| Compound | Space group | Theory | Result |
|---|---|---|---|
| SmCo9Si4 | I4/mcm, No. 140 | DFT-r2SCAN | nearest neighbours (Co–Co) 2.26 Å; nearest neighbours (Co–Si) 2.29 Å; nearest neighbours (Sm–Co) 3.12 Å |
| Ba2Ag4Au3In | P-4m2, No. 115 | DFT-r2SCAN | nearest neighbours (Ag–Au) 2.74 Å; nearest neighbours (Ag–In) 2.84 Å; nearest neighbours (Ba–Au) 3.39 Å |
| Cs6Au4H | P4/mnc, No. 128 | DFT-r2SCAN | nearest neighbours (Cs–H) 2.86 Å; nearest neighbours (Au–Au) 2.90 Å |
| FeCoPt2 | I4/mmm, No. 139 | DFT-r2SCAN | nearest neighbours (Co–Pt) 2.67 Å; nearest neighbours (Fe–Pt) 2.67 Å |
| MgTiIr2 | Fm-3m, No. 225 | DFT-r2SCAN | nearest neighbours (Mg–Ir) 2.66 Å; nearest neighbours (Ti–Ir) 2.66 Å |
| Ta5Zn | P4/mmm, No. 123 | DFT-r2SCAN | nearest neighbours (Ta–Zn) 2.78 Å; nearest neighbours (Ta–Ta) 2.83 Å |
| Gd2MnN3 | Immm, No. 71 | DFT-r2SCAN | nearest neighbours (Mn–N) 1.89 Å; nearest neighbours (Gd–N) 2.35 Å |
| CsAg2Sc3Te6 | C2/m, No. 12 | r2SCAN+rVV10 | nearest neighbours (Ag–Te) 2.79 Å; nearest neighbours (Sc–Te) 2.87 Å; nearest neighbours (Cs–Te) 3.94 Å |
| CuRh2F11 | Iba2, No. 45 | r2SCAN+U+rVV10 | nearest neighbours (Rh–F) 1.82 Å; nearest neighbours (Cu–F) 1.89 Å |
| Ba2ThS6 | P42/nmc, No. 137 | r2SCAN+rVV10 | nearest neighbours (S–S) 2.09 Å; nearest neighbours (Th–S) 2.78 Å; nearest neighbours (Ba–S) 3.27 Å |
| Rb2AgLuF6 | Fm-3m, No. 225 | DFT-r2SCAN | nearest neighbours (Lu–F) 2.12 Å; nearest neighbours (Ag–F) 2.40 Å; nearest neighbours (Rb–F) 3.20 Å |
| ZrGeTeSe3 | Cmc21, No. 36 | r2SCAN+rVV10 | nearest neighbours (Ge–Se) 2.48 Å; nearest neighbours (Te–Se) 2.54 Å; nearest neighbours (Zr–Se) 2.76 Å |
| Hf2Mn4Al3C3 | C2/c | DFT-r2SCAN | nearest neighbours (Mn–C) 1.98 Å; nearest neighbours (Hf–C) 2.25 Å; nearest neighbours (Al–Al) 2.59 Å |
| KLiBaF4 | Cmcm, No. 63 | DFT-r2SCAN | nearest neighbours (Li–F) 1.95 Å; nearest neighbours (Ba–F) 2.64 Å; nearest neighbours (K–F) 2.73 Å |
| CaHBr2 | C2/m, No. 12 | r2SCAN+rVV10 | nearest neighbours (H–H) 0.75 Å; nearest neighbours (H–Br) 2.82 Å; nearest neighbours (Ca–Br) 2.90 Å |
| C10H14B2Cl4MnN2O4 | P-1, No. 2 | r2SCAN+rVV10 | nearest neighbours (Mn–Cl) 2.48 Å |
| CsFe2SnBr8 | P1 | r2SCAN+U+rVV10 | nearest neighbours (Fe–Br) 2.34 Å; nearest neighbours (Sn–Br) 2.80 Å; nearest neighbours (Cs–Br) 3.78 Å |
| Pt2Cu3 | R-3m, No. 166 | DFT-r2SCAN | nearest neighbours (Cu–Cu) 2.49 Å; nearest neighbours (Pt–Cu) 2.65 Å |
| BaBeF4 | Pnma, No. 62 | DFT-r2SCAN | nearest neighbours (Be–F) 1.53 Å; nearest neighbours (Ba–F) 2.68 Å |
| TiVSn | I4/mmm, No. 139 | DFT-r2SCAN | nearest neighbours (V–V) 2.73 Å; nearest neighbours (Ti–Sn) 2.77 Å |
| La2MgIn8 | P4/mmm, No. 123 | DFT-r2SCAN | nearest neighbours (Mg–In) 2.92 Å; nearest neighbours (In–In) 3.20 Å; nearest neighbours (La–In) 3.33 Å |
| PbPuV2O8 | C2/m | DFT-r2SCAN | nearest neighbours (V–O) 1.65 Å; nearest neighbours (Pu–O) 2.20 Å; nearest neighbours (Pb–O) 2.53 Å |
| C15H14O2 | P-1, No. 2 | r2SCAN+rVV10 | nearest neighbours (H–O) 1.00 Å; nearest neighbours (C–H) 1.08 Å; nearest neighbours (C–O) 1.25 Å; nearest neighbours (C–C) 1.38 Å |
| CaMnI4 | C2/m, No. 12 | r2SCAN+U+rVV10 | nearest neighbours (Mn–I) 2.93 Å; nearest neighbours (Ca–I) 3.09 Å |
| C17H16OS | P-1, No. 2 | r2SCAN+rVV10 | nearest neighbours (C–H) 1.08 Å; nearest neighbours (C–O) 1.22 Å; nearest neighbours (C–C) 1.39 Å; nearest neighbours (C–S) 1.82 Å |
| C12H12BIN2O3 | P-1 | r2SCAN+rVV10 | nearest neighbours (C–C) 1.39 Å; nearest neighbours (C–I) 2.11 Å |
| CdSeO3·H2O | Pnma | r2SCAN+rVV10 | nearest neighbours (H–O) 0.98 Å; nearest neighbours (Se–O) 1.66 Å; nearest neighbours (Cd–O) 2.25 Å |
| K3Cd2SbO6 | C2/m | DFT-r2SCAN | nearest neighbours (Sb–O) 2.03 Å; nearest neighbours (Cd–O) 2.35 Å; nearest neighbours (K–O) 2.63 Å |
| AsTe3 | Cmmm, No. 65 | r2SCAN+rVV10 | nearest neighbours (As–Te) 2.94 Å |
| C8H6CuN8 | C2/c, No. 15 | r2SCAN+rVV10 | nearest neighbours (N–H) 1.02 Å; nearest neighbours (C–N) 1.16 Å; nearest neighbours (C–C) 1.39 Å; nearest neighbours (Cu–N) 1.96 Å |
| Ni2InSn | Pmm2, No. 25 | DFT-r2SCAN | nearest neighbours (Ni–Ni) 2.57 Å; nearest neighbours (Ni–Sn) 2.58 Å; nearest neighbours (Ni–In) 2.64 Å |
| CaY2S4 | Pnma, No. 62 | DFT-r2SCAN | nearest neighbours (Y–S) 2.71 Å; nearest neighbours (Ca–S) 2.88 Å |